Formula, Space group, Method, Result
La2Pd4AgGe3, No. 115, r²SCAN, EFG tensor eigenvalue V_zz for La -3.54 ×10²¹ V/m²; lanthanum electric field gradient (EFG) asymmetry parameter 0.42; absolute value of eQV_zz/h at the lanthanum nucleus 17.6 MHz; highest nuclear quadrupole resonance frequency of lanthanum 3.71 MHz; EFG tensor eigenvalue V_zz for Ag 7.43 ×10²¹ V/m²; silver electric field gradient (EFG) asymmetry parameter 0.00
MgCdGa4S8, P-4, r²SCAN, EFG tensor eigenvalue V_zz for Mg 0.84 ×10²¹ V/m²; magnesium electric field gradient (EFG) asymmetry parameter 0.00; absolute value of eQV_zz/h at the magnesium nucleus 4.02 MHz; highest nuclear quadrupole resonance frequency of magnesium 1.21 MHz; EFG tensor eigenvalue V_zz for Cd 3.89 ×10²¹ V/m²; cadmium electric field gradient (EFG) asymmetry parameter 0.00
K2PuW3O12, No. 166, r2SCAN+U, EFG tensor eigenvalue V_zz for K -0.42 ×10²¹ V/m²; potassium electric field gradient (EFG) asymmetry parameter 0.88; absolute value of eQV_zz/h at the potassium nucleus 0.608 MHz; highest nuclear quadrupole resonance frequency of potassium 0.341 MHz; EFG tensor eigenvalue V_zz for W -22.2 ×10²¹ V/m²; tungsten electric field gradient (EFG) asymmetry parameter 0.62
SmCuTeS, No. 61, r²SCAN, EFG tensor eigenvalue V_zz for Cu 1.73 ×10²¹ V/m²; copper electric field gradient (EFG) asymmetry parameter 0.77; absolute value of eQV_zz/h at the copper nucleus 9.21 MHz; highest nuclear quadrupole resonance frequency of copper 5.04 MHz; EFG tensor eigenvalue V_zz for Te 9.44 ×10²¹ V/m²; tellurium electric field gradient (EFG) asymmetry parameter 0.57
EuRu(PO4)2, No. 12, r²SCAN, EFG tensor eigenvalue V_zz for Ru -13.6 ×10²¹ V/m²; ruthenium electric field gradient (EFG) asymmetry parameter 0.07; absolute value of eQV_zz/h at the ruthenium nucleus 152 MHz; highest nuclear quadrupole resonance frequency of ruthenium 45.5 MHz; EFG tensor eigenvalue V_zz for P -1.89 ×10²¹ V/m²; phosphorus electric field gradient (EFG) asymmetry parameter 0.01
Ca12MgZn6, No. 204, r²SCAN, EFG tensor eigenvalue V_zz for Ca 1.29 ×10²¹ V/m²; calcium electric field gradient (EFG) asymmetry parameter 0.48; absolute value of eQV_zz/h at the calcium nucleus 1.27 MHz; highest nuclear quadrupole resonance frequency of calcium 0.266 MHz; EFG tensor eigenvalue V_zz for Mg 0.00 ×10²¹ V/m²; EFG tensor eigenvalue V_zz for Zn 2.85 ×10²¹ V/m²
Sr4SbBr5, Immm, r2SCAN+rVV10, EFG tensor eigenvalue V_zz for Sb 7.09 ×10²¹ V/m²; antimony electric field gradient (EFG) asymmetry parameter 0.43; absolute value of eQV_zz/h at the antimony nucleus 93.1 MHz; highest nuclear quadrupole resonance frequency of antimony 27.0 MHz
LaNiRuP2, No. 119, r²SCAN, EFG tensor eigenvalue V_zz for La -2.91 ×10²¹ V/m²; lanthanum electric field gradient (EFG) asymmetry parameter 0.00; absolute value of eQV_zz/h at the lanthanum nucleus 14.5 MHz; highest nuclear quadrupole resonance frequency of lanthanum 3.10 MHz; EFG tensor eigenvalue V_zz for Ni 0.12 ×10²¹ V/m²; nickel electric field gradient (EFG) asymmetry parameter 0.00
Sr2CoO2Cl2, I4/mmm, r2SCAN+U, EFG tensor eigenvalue V_zz for Sr 1.09 ×10²¹ V/m²; strontium electric field gradient (EFG) asymmetry parameter 0.00; absolute value of eQV_zz/h at the strontium nucleus 8.01 MHz; highest nuclear quadrupole resonance frequency of strontium 1.33 MHz; EFG tensor eigenvalue V_zz for Co -8.47 ×10²¹ V/m²; cobalt electric field gradient (EFG) asymmetry parameter 0.00
CaFeGe2O6, No. 14, r2SCAN+U, EFG tensor eigenvalue V_zz for Ca -3.28 ×10²¹ V/m²; calcium electric field gradient (EFG) asymmetry parameter 0.19; absolute value of eQV_zz/h at the calcium nucleus 3.23 MHz; highest nuclear quadrupole resonance frequency of calcium 0.690 MHz; EFG tensor eigenvalue V_zz for Fe 16.4 ×10²¹ V/m²; iron electric field gradient (EFG) asymmetry parameter 0.39
YBi(AsO4)2, No. 119, r²SCAN, EFG tensor eigenvalue V_zz for Y -2.54 ×10²¹ V/m²; yttrium electric field gradient (EFG) asymmetry parameter 0.00; EFG tensor eigenvalue V_zz for Bi -8.19 ×10²¹ V/m²; bismuth electric field gradient (EFG) asymmetry parameter 0.00; absolute value of eQV_zz/h at the bismuth nucleus 83.6 MHz; highest nuclear quadrupole resonance frequency of bismuth 13.9 MHz
Li2InRhO4, No. 10, r²SCAN, EFG tensor eigenvalue V_zz for In 3.97 ×10²¹ V/m²; indium electric field gradient (EFG) asymmetry parameter 0.09; absolute value of eQV_zz/h at the indium nucleus 74.0 MHz; highest nuclear quadrupole resonance frequency of indium 12.3 MHz; EFG tensor eigenvalue V_zz for Rh -2.64 ×10²¹ V/m²; rhodium electric field gradient (EFG) asymmetry parameter 0.05
C15H16O3S, Pc, r2SCAN+rVV10, EFG tensor eigenvalue V_zz for S -18.5 ×10²¹ V/m²; sulfur electric field gradient (EFG) asymmetry parameter 0.28; absolute value of eQV_zz/h at the sulfur nucleus 31.1 MHz; highest nuclear quadrupole resonance frequency of sulfur 15.7 MHz
PdCu5, No. 12, r²SCAN, EFG tensor eigenvalue V_zz for Pd -1.33 ×10²¹ V/m²; palladium electric field gradient (EFG) asymmetry parameter 0.15; absolute value of eQV_zz/h at the palladium nucleus 21.2 MHz; highest nuclear quadrupole resonance frequency of palladium 6.33 MHz
Ag2CuAsSe4, I-4, r2SCAN+rVV10, EFG tensor eigenvalue V_zz for Cu -1.31 ×10²¹ V/m²; copper electric field gradient (EFG) asymmetry parameter 0.00; absolute value of eQV_zz/h at the copper nucleus 6.95 MHz; highest nuclear quadrupole resonance frequency of copper 3.47 MHz; EFG tensor eigenvalue V_zz for As 0.53 ×10²¹ V/m²; arsenic electric field gradient (EFG) asymmetry parameter 0.00
RbCuPaTe4, No. 11, r2SCAN+rVV10, EFG tensor eigenvalue V_zz for Rb 1.91 ×10²¹ V/m²; rubidium electric field gradient (EFG) asymmetry parameter 0.68; absolute value of eQV_zz/h at the rubidium nucleus 6.17 MHz; highest nuclear quadrupole resonance frequency of rubidium 3.32 MHz; EFG tensor eigenvalue V_zz for Cu -3.35 ×10²¹ V/m²; copper electric field gradient (EFG) asymmetry parameter 0.43
CaCu2, No. 74, r²SCAN, EFG tensor eigenvalue V_zz for Ca 0.39 ×10²¹ V/m²; calcium electric field gradient (EFG) asymmetry parameter 0.39; absolute value of eQV_zz/h at the calcium nucleus 0.386 MHz; highest nuclear quadrupole resonance frequency of calcium 0.081 MHz; EFG tensor eigenvalue V_zz for Cu 2.51 ×10²¹ V/m²; copper electric field gradient (EFG) asymmetry parameter 0.43
LaY2Mg9, No. 166, r²SCAN, EFG tensor eigenvalue V_zz for La -3.31 ×10²¹ V/m²; lanthanum electric field gradient (EFG) asymmetry parameter 0.00; absolute value of eQV_zz/h at the lanthanum nucleus 16.5 MHz; highest nuclear quadrupole resonance frequency of lanthanum 3.54 MHz
LaMgCu2Si2, No. 164, r²SCAN, EFG tensor eigenvalue V_zz for Si 2.04 ×10²¹ V/m²; silicon electric field gradient (EFG) asymmetry parameter 0.00
Cs3ClF2, No. 164, r2SCAN+rVV10, EFG tensor eigenvalue V_zz for Cl 1.02 ×10²¹ V/m²; chlorine electric field gradient (EFG) asymmetry parameter 0.00; absolute value of eQV_zz/h at the chlorine nucleus 2.01 MHz; highest nuclear quadrupole resonance frequency of chlorine 1.00 MHz; EFG tensor eigenvalue V_zz for F -0.017 ×10²¹ V/m²; fluorine electric field gradient (EFG) asymmetry parameter 0.00
Pd3Cu3Al2, No. 47, r²SCAN, EFG tensor eigenvalue V_zz for Al 0.53 ×10²¹ V/m²; aluminum electric field gradient (EFG) asymmetry parameter 0.42; absolute value of eQV_zz/h at the aluminum nucleus 1.87 MHz; highest nuclear quadrupole resonance frequency of aluminum 0.543 MHz
Zr3Pd2Ga4, C2/m, r²SCAN, EFG tensor eigenvalue V_zz for Pd 5.02 ×10²¹ V/m²; palladium electric field gradient (EFG) asymmetry parameter 0.18; absolute value of eQV_zz/h at the palladium nucleus 80.1 MHz; highest nuclear quadrupole resonance frequency of palladium 23.9 MHz
K3Sc3PaS8, No. 166, r2SCAN+rVV10, EFG tensor eigenvalue V_zz for K -2.13 ×10²¹ V/m²; potassium electric field gradient (EFG) asymmetry parameter 0.56; absolute value of eQV_zz/h at the potassium nucleus 3.11 MHz; highest nuclear quadrupole resonance frequency of potassium 1.63 MHz; EFG tensor eigenvalue V_zz for Sc 0.50 ×10²¹ V/m²; scandium electric field gradient (EFG) asymmetry parameter 0.47
SrP3, C2/m, r²SCAN, EFG tensor eigenvalue V_zz for Sr 3.82 ×10²¹ V/m²; strontium electric field gradient (EFG) asymmetry parameter 0.85; absolute value of eQV_zz/h at the strontium nucleus 28.2 MHz; highest nuclear quadrupole resonance frequency of strontium 4.40 MHz
PtGa2Al8, No. 12, r²SCAN, EFG tensor eigenvalue V_zz for Ga 4.76 ×10²¹ V/m²; gallium electric field gradient (EFG) asymmetry parameter 0.02; absolute value of eQV_zz/h at the gallium nucleus 19.7 MHz; highest nuclear quadrupole resonance frequency of gallium 9.83 MHz
perovskite TlCrO3, -, r2SCAN+U, EFG tensor eigenvalue V_zz for Tl -15.4 ×10²¹ V/m²; thallium electric field gradient (EFG) asymmetry parameter 0.09; EFG tensor eigenvalue V_zz for Cr 1.52 ×10²¹ V/m²; chromium electric field gradient (EFG) asymmetry parameter 0.16; absolute value of eQV_zz/h at the chromium nucleus 5.52 MHz; highest nuclear quadrupole resonance frequency of chromium 2.77 MHz
Ba6SbSe4, No. 63, r2SCAN+rVV10, EFG tensor eigenvalue V_zz for Sb -12.6 ×10²¹ V/m²; antimony electric field gradient (EFG) asymmetry parameter 0.65; absolute value of eQV_zz/h at the antimony nucleus 165 MHz; highest nuclear quadrupole resonance frequency of antimony 46.3 MHz
VMoRuPt, No. 47, r²SCAN, EFG tensor eigenvalue V_zz for V 1.74 ×10²¹ V/m²; vanadium electric field gradient (EFG) asymmetry parameter 0.53; absolute value of eQV_zz/h at the vanadium nucleus 2.19 MHz; highest nuclear quadrupole resonance frequency of vanadium 0.456 MHz; EFG tensor eigenvalue V_zz for Mo -1.23 ×10²¹ V/m²
ZrRh5In2, I4/mmm, r²SCAN, EFG tensor eigenvalue V_zz for Zr -0.73 ×10²¹ V/m²; zirconium electric field gradient (EFG) asymmetry parameter 0.00; absolute value of eQV_zz/h at the zirconium nucleus 3.09 MHz; highest nuclear quadrupole resonance frequency of zirconium 0.927 MHz; EFG tensor eigenvalue V_zz for In -5.16 ×10²¹ V/m²; indium electric field gradient (EFG) asymmetry parameter 0.00
Mn2Ir5SnB2, No. 127, r²SCAN, EFG tensor eigenvalue V_zz for Mn -1.22 ×10²¹ V/m²; manganese electric field gradient (EFG) asymmetry parameter 0.66; absolute value of eQV_zz/h at the manganese nucleus 9.71 MHz; highest nuclear quadrupole resonance frequency of manganese 2.72 MHz; EFG tensor eigenvalue V_zz for Sn 12.8 ×10²¹ V/m²; tin electric field gradient (EFG) asymmetry parameter 0.00
LiInZrSe3, No. 63, r²SCAN, EFG tensor eigenvalue V_zz for Li -0.101 ×10²¹ V/m²; lithium electric field gradient (EFG) asymmetry parameter 0.15; absolute value of eQV_zz/h at the lithium nucleus 0.098 MHz; highest nuclear quadrupole resonance frequency of lithium 0.049 MHz; EFG tensor eigenvalue V_zz for In -3.78 ×10²¹ V/m²; indium electric field gradient (EFG) asymmetry parameter 0.34
Y8As3TeSe4, No. 166, r2SCAN+rVV10, EFG tensor eigenvalue V_zz for As 0.84 ×10²¹ V/m²; arsenic electric field gradient (EFG) asymmetry parameter 0.80; absolute value of eQV_zz/h at the arsenic nucleus 6.30 MHz; highest nuclear quadrupole resonance frequency of arsenic 3.47 MHz; EFG tensor eigenvalue V_zz for Te 1.28 ×10²¹ V/m²; tellurium electric field gradient (EFG) asymmetry parameter 0.00